First-principles data

| formula | symmetry | theory | result | measured |
|---|---|---|---|---|
| Ba4Sb2N | I4/mmm | r2SCAN+rVV10 | energy above the convex hull 85 meV per atom; cohesion energy 3.86 eV/atom; DOS at the Fermi level 0.45 per eV per atom; γ_band 7.35 mJ/(mol K²); crystallographic density Dx 5.27 g/cm³; formation energy E_f calculated with spin–orbit coupling (SOC) -1.108 eV/atom | - |
| orthorhombic CoPTe | Pmn21 | DFT (r2SCAN) | energy above the convex hull 103 meV per atom; cohesion energy 3.70 eV/atom; DOS at the Fermi level 0.10 per eV per atom; γ_band 0.69 mJ/(mol K²); crystallographic density Dx 7.06 g/cm³; formation energy E_f calculated with spin–orbit coupling (SOC) -0.235 eV/atom | - |
| tetragonal HfFe4P2 | P42/mnm | DFT (r2SCAN) | energy above the convex hull 7 meV per atom; cohesion energy 5.11 eV/atom; DOS at the Fermi level 0.56 per eV per atom; γ_band 9.17 mJ/(mol K²); crystallographic density Dx 8.70 g/cm³; formation energy E_f calculated with spin–orbit coupling (SOC) -0.568 eV/atom | - |
| monoclinic In5Bi2 | C2/m | r2SCAN+rVV10 | energy above the convex hull 41 meV per atom; cohesion energy 2.60 eV/atom; DOS at the Fermi level 0.44 per eV per atom; γ_band 7.28 mJ/(mol K²); crystallographic density Dx 8.06 g/cm³; formation energy E_f calculated with spin–orbit coupling (SOC) 0.020 eV/atom | - |
| tetragonal CuAlO2 | I-42d | DFT (r2SCAN) | energy above the convex hull 205 meV per atom; cohesion energy 5.37 eV/atom; DOS at the Fermi level 0.03 per eV per atom; γ_band 0.32 mJ/(mol K²); crystallographic density Dx 4.66 g/cm³ | CuAlO2 (rhombohedral, R-3m): density = 5.104 g/cm³ (X-ray) |
| HfMnCo2 | Fm-3m | DFT (r2SCAN) | energy above the convex hull 0.0 meV per atom; cohesion energy 5.10 eV/atom; DOS at the Fermi level 0.38 per eV per atom; γ_band 3.60 mJ/(mol K²); crystallographic density Dx 10.59 g/cm³; formation energy E_f calculated with spin–orbit coupling (SOC) -0.346 eV/atom | - |
| ZrNbGe | I4/mmm | DFT (r2SCAN) | energy above the convex hull 0.0 meV per atom; cohesion energy 6.11 eV/atom; DOS at the Fermi level 0.45 per eV per atom; γ_band 3.15 mJ/(mol K²); crystallographic density Dx 7.63 g/cm³ | - |
| orthorhombic Sr6In5 | Immm | DFT (r2SCAN) | energy above the convex hull 39 meV per atom; cohesion energy 2.56 eV/atom; DOS at the Fermi level 0.47 per eV per atom; γ_band 12.1 mJ/(mol K²); crystallographic density Dx 4.57 g/cm³ | - |
| naumannite (Ag2Se) | - | DFT (r2SCAN) | energy above the convex hull 0.0 meV per atom; cohesion energy 2.89 eV/atom; DOS at the Fermi level 0.017 per eV per atom; γ_band 0.12 mJ/(mol K²); crystallographic density Dx 8.11 g/cm³ | cohesive energy = 2.91 eV per atom (heats of formation), density = 8.2 g/cm³ (orthorhombic) |
| monoclinic LaCu2Sn2 | C2/m | DFT (r2SCAN) | energy above the convex hull 0.0 meV per atom; cohesion energy 4.16 eV/atom; DOS at the Fermi level 0.28 per eV per atom; γ_band 3.30 mJ/(mol K²); crystallographic density Dx 7.74 g/cm³; formation energy E_f calculated with spin–orbit coupling (SOC) -0.509 eV/atom | - |
| orthorhombic MgAg14In | Amm2 | DFT (r2SCAN) | energy above the convex hull 16 meV per atom; cohesion energy 2.80 eV/atom; DOS at the Fermi level 0.32 per eV per atom; γ_band 12.2 mJ/(mol K²); crystallographic density Dx 9.70 g/cm³ | - |
| tetragonal BaPdAuGaSn | P4/nmm | DFT (r2SCAN) | energy above the convex hull 57 meV per atom; cohesion energy 3.82 eV/atom; DOS at the Fermi level 0.33 per eV per atom; γ_band 3.95 mJ/(mol K²); crystallographic density Dx 8.86 g/cm³; formation energy E_f calculated with spin–orbit coupling (SOC) -0.695 eV/atom | - |